DFT results

| formula | symmetry | theory | total magnetic moment [μB per formula unit] |
|---|---|---|---|
| SnSrNa2Se4 | I-42m | HSE06+D3 | 0.00 |
| IrNiLuB | P3_212 | r2SCAN | 0.00 |
| ZnWTi2 | Fm-3m | r2SCAN | 0.00 |
| Cs4RhO4 | I4/m | r2SCAN | 0.00 |
| In2GeTe4 | R-3m | rVV10 | 0.00 |
| wurtzite ZnO | P63mc | r2SCAN | 0.00 |
| Ga3LuO6 | P2_1/c | r2SCAN | 0.00 |
| AuSc3O6 | P-1 | HSE06 | 0.00 |